K3PdP2I [Cmcm, no. 63]; r²SCAN+rVV10; unit cell volume: 835.8 Å³; number of atoms in the cell: 28
Ni2CuS6 [C2/m]; rVV10; volume of the conventional unit cell (Z = 2): 306.2 Å³; volume per atom: 17.01 Å³
HfCoSi [P4/nmm, no. 129]; r²SCAN+rVV10; cell volume: 86.13 Å³; number of formula units Z: 2
cubic KCdF3 [Pm-3m, no. 221]; r2SCAN meta-GGA; unit cell volume: 85.11 Å³; number of atoms in the cell: 5
V5Co [P4/mmm, no. 123]; HSE06 hybrid DFT; unit cell volume: 74.52 Å³; number of formula units Z: 1
Ra2Ba2O(O2)3 [P4/mmm, no. 123]; HSE06 hybrid DFT; unit cell volume: 202.3 Å³; number of formula units Z: 1
Ti3VC3N [Pm-3m]; r2SCAN meta-GGA; unit cell volume: 76.96 Å³; number of atoms in the cell: 8
Sc3MgPtP5 [R-3m, no. 166]; r²SCAN+rVV10; cell volume (hexagonal axes): 2180 Å³; number of formula units Z: 12; volume per atom: 18.17 Å³
Cs2Tl2Te2Se [P-1, no. 2]; r2SCAN meta-GGA; cell volume: 309.7 Å³; number of atoms in the cell: 7
Mn3Fe [Immm, no. 71]; r²SCAN+rVV10; volume of the unit cell (8 atoms): 99.12 Å³
GeSnO4 [Pmn21, no. 31]; rigid-ion Morse (force field); unit cell volume: 127.7 Å³; number of formula units Z: 2
AlBP2 [P-4m2, no. 115]; PBE+D3(BJ); unit-cell volume (Z = 1): 62.20 Å³
Fe3Sn [P63/mmc, no. 194]; HSE06 hybrid DFT (remark: doubtful); volume of the unit cell: 118.6 Å³; number of formula units Z: 2
Hf3VCN3 [Amm2, no. 38]; SCAN (remark: doubtful); volume of the unit cell: 177.5 Å³; number of atoms in the cell: 16
Ag6InPb [P4/mmm, no. 123]; DFT-LDA; volume of the unit cell: 144.7 Å³; number of formula units Z: 1
BeIn15As15Se [R3m, no. 160]; HSEsol; unit cell volume (hexagonal axes, Z = 3): 2606 Å³
KZnGa3P4 [P3m1, no. 156]; r2SCAN meta-GGA; unit cell volume (9 atoms): 192.4 Å³
CuTa2Sb3 [P-4m2]; DFT (PBEsol); unit cell volume (6 atoms): 115.5 Å³; volume per atom: 19.25 Å³
TiGeO4 [P63mc, no. 186]; PET-OMat-S (machine-learned potential); unit-cell volume: 277.7 Å³; number of atoms in the cell: 12; volume per atom: 23.15 Å³
TaTi6 [I4/mmm]; r2SCAN meta-GGA; unit-cell volume (14 atoms): 242.4 Å³
Hf5Ag [P4/mmm, no. 123]; DFT (PBEsol); conventional cell volume (6 atoms): 124.0 Å³; volume per atom: 20.67 Å³
GeSi8C [R3m, no. 160]; HSE06 hybrid DFT; cell volume (hexagonal axes): 550.6 Å³; number of formula units Z: 3
Sc2ZrO [P63/mmc, no. 194]; PBEsol+U; unit cell volume: 134.7 Å³; number of formula units Z: 2
Li6Ba8Mg2NF23 [Pmmn, no. 59]; r2SCAN meta-GGA; cell volume V (Z = 2): 1043 Å³; volume per atom: 13.04 Å³